AuSc3O6 (space group #2), calculated at 600 K
functional: r²SCAN
phonon thermal conductivity in the a direction inside one 100 nm grain: 3.6 W/(m K)
b-axis κ_ph within one 100 nm crystallite: 3.4 W/(m K)
lattice thermal conductivity κ_L of an individual 100 nm crystallite along the c axis: 2.6 W/(m K)

Zn2SiO5 (space group #44), calculated at 600 K
functional: r²SCAN
phonon thermal conductivity in the a direction inside one 100 nm grain: 2.3 W/(m K)
b-axis κ_ph within one 100 nm crystallite: 2.1 W/(m K)
lattice thermal conductivity κ_L of an individual 100 nm crystallite along the c axis: 2.3 W/(m K)

InGa2N3 (space group Cc), at 300 K
functional: r²SCAN
phonon thermal conductivity in the a direction inside one 100 nm grain: 22 W/(m K)
b-axis κ_ph within one 100 nm crystallite: 19 W/(m K)
lattice thermal conductivity κ_L of an individual 100 nm crystallite along the c axis: 23 W/(m K)

CaZnPF (space group P4/nmm), at 300 K
functional: r²SCAN
phonon thermal conductivity in the a direction inside one 100 nm grain: 4.6 W/(m K)
b-axis κ_ph within one 100 nm crystallite: 4.6 W/(m K)
lattice thermal conductivity κ_L of an individual 100 nm crystallite along the c axis: 1.7 W/(m K)

EuCrTeO6 (space group #163), calculated at 300 K
functional: r²SCAN
phonon thermal conductivity in the a direction inside one 100 nm grain: 6.4 W/(m K)
b-axis κ_ph within one 100 nm crystallite: 6.4 W/(m K)
lattice thermal conductivity κ_L of an individual 100 nm crystallite along the c axis: 4.8 W/(m K)

BaInIO6 (space group P312), at 300 K
functional: r²SCAN
phonon thermal conductivity in the a direction inside one 100 nm grain: 3.5 W/(m K)
b-axis κ_ph within one 100 nm crystallite: 3.5 W/(m K)
lattice thermal conductivity κ_L of an individual 100 nm crystallite along the c axis: 2.2 W/(m K)

YS2 (space group P21/c), at 600 K
functional: r²SCAN
phonon thermal conductivity in the a direction inside one 100 nm grain: 1.2 W/(m K)
b-axis κ_ph within one 100 nm crystallite: 1.4 W/(m K)
lattice thermal conductivity κ_L of an individual 100 nm crystallite along the c axis: 1.4 W/(m K)

Sr3MgPdO6 (space group #167), calculated at 600 K
functional: r²SCAN
phonon thermal conductivity in the a direction inside one 100 nm grain: 2.1 W/(m K)
b-axis κ_ph within one 100 nm crystallite: 2.1 W/(m K)
lattice thermal conductivity κ_L of an individual 100 nm crystallite along the c axis: 3.0 W/(m K)

Pb5ZrTi4O15 (PZT 20/80) (space group #35), calculated at 300 K
functional: r²SCAN
phonon thermal conductivity in the a direction inside one 100 nm grain: 2.4 W/(m K)
b-axis κ_ph within one 100 nm crystallite: 2.3 W/(m K)
lattice thermal conductivity κ_L of an individual 100 nm crystallite along the c axis: 1.5 W/(m K)

TlDySe2 (space group #166), calculated at 300 K
functional: r²SCAN+rVV10
phonon thermal conductivity in the a direction inside one 100 nm grain: 1.4 W/(m K)
b-axis κ_ph within one 100 nm crystallite: 1.4 W/(m K)
lattice thermal conductivity κ_L of an individual 100 nm crystallite along the c axis: 0.84 W/(m K)

CaRuO4 (space group #2), calculated at 600 K
functional: r²SCAN
phonon thermal conductivity in the a direction inside one 100 nm grain: 1.8 W/(m K)
b-axis κ_ph within one 100 nm crystallite: 1.5 W/(m K)
lattice thermal conductivity κ_L of an individual 100 nm crystallite along the c axis: 1.9 W/(m K)

SrMnP2O7 (space group P21/c), at 600 K
functional: r²SCAN+U
phonon thermal conductivity in the a direction inside one 100 nm grain: 1.3 W/(m K)
b-axis κ_ph within one 100 nm crystallite: 1.4 W/(m K)
lattice thermal conductivity κ_L of an individual 100 nm crystallite along the c axis: 1.0 W/(m K)

MgFeSiO4 (space group #62), calculated at 300 K
functional: r²SCAN+U
phonon thermal conductivity in the a direction inside one 100 nm grain: 3.0 W/(m K)
b-axis κ_ph within one 100 nm crystallite: 6.6 W/(m K)
lattice thermal conductivity κ_L of an individual 100 nm crystallite along the c axis: 6.1 W/(m K)

delta-YPS (space group #62), calculated at 300 K
functional: r²SCAN
phonon thermal conductivity in the a direction inside one 100 nm grain: 3.2 W/(m K)
b-axis κ_ph within one 100 nm crystallite: 4.3 W/(m K)
lattice thermal conductivity κ_L of an individual 100 nm crystallite along the c axis: 3.9 W/(m K)

Tl2Mn3Cl8 (space group #12), calculated at 300 K
functional: r²SCAN+U+rVV10
phonon thermal conductivity in the a direction inside one 100 nm grain: 0.48 W/(m K)
b-axis κ_ph within one 100 nm crystallite: 0.57 W/(m K)
lattice thermal conductivity κ_L of an individual 100 nm crystallite along the c axis: 0.67 W/(m K)

RaZnAsF (space group #129), calculated at 300 K
functional: r²SCAN
phonon thermal conductivity in the a direction inside one 100 nm grain: 2.9 W/(m K)
b-axis κ_ph within one 100 nm crystallite: 2.9 W/(m K)
lattice thermal conductivity κ_L of an individual 100 nm crystallite along the c axis: 1.4 W/(m K)

BaMo2(P2O7)2 (space group #15), calculated at 600 K
functional: r²SCAN+U
phonon thermal conductivity in the a direction inside one 100 nm grain: 1.2 W/(m K)
b-axis κ_ph within one 100 nm crystallite: 0.81 W/(m K)
lattice thermal conductivity κ_L of an individual 100 nm crystallite along the c axis: 1.1 W/(m K)

CrRhGeO6 (space group #102), calculated at 300 K
functional: r²SCAN+U
phonon thermal conductivity in the a direction inside one 100 nm grain: 16 W/(m K)
b-axis κ_ph within one 100 nm crystallite: 16 W/(m K)
lattice thermal conductivity κ_L of an individual 100 nm crystallite along the c axis: 18 W/(m K)

ZnMnScS4 (space group Imma), at 600 K
functional: r²SCAN
remark: metallic, and in good metals electrons carry most of the heat; the lattice part leaves out scattering by electrons, so may be too high
phonon thermal conductivity in the a direction inside one 100 nm grain: 2.1 W/(m K)
b-axis κ_ph within one 100 nm crystallite: 1.9 W/(m K)
lattice thermal conductivity κ_L of an individual 100 nm crystallite along the c axis: 1.9 W/(m K)

Ru4Si3 (space group #62), calculated at 600 K
functional: r²SCAN
remark: metallic, and in good metals electrons carry most of the heat; the lattice part leaves out scattering by electrons, so may be too high
phonon thermal conductivity in the a direction inside one 100 nm grain: 1.8 W/(m K)
b-axis κ_ph within one 100 nm crystallite: 2.0 W/(m K)
lattice thermal conductivity κ_L of an individual 100 nm crystallite along the c axis: 1.6 W/(m K)

Ba2SrCaSb2O (space group #71), calculated at 300 K
functional: r²SCAN+rVV10
phonon thermal conductivity in the a direction inside one 100 nm grain: 2.2 W/(m K)
b-axis κ_ph within one 100 nm crystallite: 2.0 W/(m K)
lattice thermal conductivity κ_L of an individual 100 nm crystallite along the c axis: 0.74 W/(m K)

Ba2WN3 (space group #2), calculated at 600 K
functional: r²SCAN
phonon thermal conductivity in the a direction inside one 100 nm grain: 1.1 W/(m K)
b-axis κ_ph within one 100 nm crystallite: 1.1 W/(m K)
lattice thermal conductivity κ_L of an individual 100 nm crystallite along the c axis: 1.3 W/(m K)

GaTaO4 (gallium orthotantalate) (space group #12), calculated at 300 K
functional: r²SCAN
phonon thermal conductivity in the a direction inside one 100 nm grain: 3.6 W/(m K)
b-axis κ_ph within one 100 nm crystallite: 7.1 W/(m K)
lattice thermal conductivity κ_L of an individual 100 nm crystallite along the c axis: 3.8 W/(m K)

YSbS3 (space group #11), calculated at 300 K
functional: r²SCAN+rVV10
phonon thermal conductivity in the a direction inside one 100 nm grain: 2.0 W/(m K)
b-axis κ_ph within one 100 nm crystallite: 3.7 W/(m K)
lattice thermal conductivity κ_L of an individual 100 nm crystallite along the c axis: 1.7 W/(m K)

SrZnPdF6 (space group #149), calculated at 300 K
functional: r²SCAN
phonon thermal conductivity in the a direction inside one 100 nm grain: 2.3 W/(m K)
b-axis κ_ph within one 100 nm crystallite: 2.3 W/(m K)
lattice thermal conductivity κ_L of an individual 100 nm crystallite along the c axis: 2.0 W/(m K)

La3GaO6 (space group #36), calculated at 300 K
functional: r²SCAN
phonon thermal conductivity in the a direction inside one 100 nm grain: 2.0 W/(m K)
b-axis κ_ph within one 100 nm crystallite: 1.8 W/(m K)
lattice thermal conductivity κ_L of an individual 100 nm crystallite along the c axis: 2.7 W/(m K)

CeAgGe (space group #186), calculated at 300 K
functional: r²SCAN
phonon thermal conductivity in the a direction inside one 100 nm grain: 2.0 W/(m K)
b-axis κ_ph within one 100 nm crystallite: 2.0 W/(m K)
lattice thermal conductivity κ_L of an individual 100 nm crystallite along the c axis: 1.9 W/(m K)